r2SCAN meta-GGA run on tetragonal CaPdN in P4₂/mmc finished: cell volume V (Z = 2) = 99.78 Å³
r2SCAN meta-GGA run on monoclinic Li₅AsO₅ in C2/m finished: cell volume V = 189.9 Å³, number of atoms in the cell = 22, volume per atom = 8.630 Å³
BEEF-vdW run on trigonal Rb₂ZrF₆ in P-3m1 finished: cell volume V (9 atoms) = 173.2 Å³
r2SCAN+rVV10 run on monoclinic CsAg₂CdAlS₄ in P2/c finished: cell volume V (Z = 2) = 532.3 Å³, volume per atom = 29.57 Å³
DFT (PBEsol) run on tetragonal SiIn in I-4m2 finished: cell volume V (4 atoms) = 82.02 Å³, volume per atom = 20.50 Å³
BEEF-vdW run on tetragonal LaPt₄Al₂ in I4/mmm finished: cell volume V (Z = 2) = 252.6 Å³, volume per atom = 18.04 Å³
r2SCAN+rVV10 run on C40H24N2Ni2O10 in P-1 finished: cell volume V (78 atoms) = 876.7 Å³
r2SCAN meta-GGA run on orthorhombic Sc₃CoC₄ in Immm finished: cell volume V = 176.8 Å³, number of atoms in the cell = 16, volume per atom = 11.05 Å³
MACE-MPA-0 (machine-learned potential) run on orthorhombic MnBiS₂Cl in Pnma (remark: not the ground state) finished: cell volume V = 469.1 Å³, number of atoms in the cell = 20
r2SCAN+SOC run on tetragonal Ta₃Nb₂Zn in P4/mmm finished: cell volume V = 103.8 Å³, number of formula units Z = 1
DFT (PBEsol) run on cubic LiGa in Fd-3m finished: cell volume V = 232.2 Å³, number of atoms in the cell = 16
r2SCAN meta-GGA run on LuPo in Fm-3m finished: cell volume V (8 atoms) = 239.9 Å³
DFT (PBEsol) run on orthorhombic Ni₂CuIn₅ in Imm2 finished: cell volume V = 309.2 Å³, number of formula units Z = 2
r2SCAN meta-GGA run on monoclinic AgPt₂Se₄ in P2/m finished: cell volume V (Z = 2) = 312.8 Å³, volume per atom = 22.34 Å³
HSE06 hybrid DFT run on hcp Hf finished: cell volume V (2 atoms) = 45.57 Å³
MACE-MPA-0 (machine-learned potential) run on monoclinic Ge₂BiSbTe₅ in Cm finished: cell volume V = 596.7 Å³, number of formula units Z = 2
DFT (PBEsol) run on YSc2InN4 in R3m finished: cell volume V (hexagonal axes, 24 atoms) = 294.2 Å³
DFT (PBEsol) run on NaTlO2 in R-3m finished: cell volume V (hexagonal axes, Z = 3) = 161.8 Å³
DFT (PBEsol) run on K2NiF4-type Ba2RuO4 in I4/mmm finished: cell volume V (14 atoms) = 205.8 Å³, volume per atom = 14.70 Å³
r2SCAN meta-GGA run on orthorhombic ScAl₄As₃Se₃ in Pmm2 finished: cell volume V = 279.0 Å³, number of atoms in the cell = 11
r2SCAN meta-GGA run on monoclinic LuSeO₃F in P2₁/m finished: cell volume V = 191.6 Å³, number of atoms in the cell = 12, volume per atom = 15.96 Å³
vdW-DF2 run on trigonal MgCdSe₂ in P3m1 finished: cell volume V = 121.8 Å³, number of formula units Z = 1
PBE+rVV10L run on NaCl-type CaTe finished: cell volume V = 256.6 Å³, number of atoms in the cell = 8, volume per atom = 32.07 Å³
WC run on BaCaAuP in F-43m finished: cell volume V (16 atoms) = 415.5 Å³